Simulation summary

Crystal, Symmetry, Case, Theory, Result
Rb2(PF6)Cl, No. 12, -, r2SCAN meta-GGA, energy spacing of the two uppermost valence bands 0.09 eV
ordered Hf0.25Zr0.25Ti0.5N, No. 10, -, r2SCAN meta-GGA, bulk modulus K 272 GPa
Gd3SiI3, No. 214, -, r2SCAN+rVV10, formation enthalpy -1.31 eV per atom
Ca3MgNi2, C2/m, -, r2SCAN+rVV10, imaginary part of the dielectric constant due to interband transitions at 3 eV 6.5; imaginary part of the dielectric constant due to interband transitions at 5 eV 2.5
Sr2Zn3As2O2, I4/mmm, -, r2SCAN meta-GGA, formation enthalpy -1.49 eV per atom
CuCrF5, No. 15, -, r2SCAN+U shifted to the HSE06 gap, c-axis refractive index at 589 nm 1.54; refractive index at 589 nm normal to the bc plane 1.57; refractive index along the b axis at 589 nm 1.61
Y3Ir2AgIn3, No. 189, at 8 gigapascals, HSE06 hybrid DFT, calculated band gap Eg 0.00 eV
ZrSiAs, No. 62, -, r2SCAN meta-GGA, imaginary part of the dielectric constant due to interband transitions at 3 eV 21; imaginary part of the dielectric constant due to interband transitions at 5 eV 15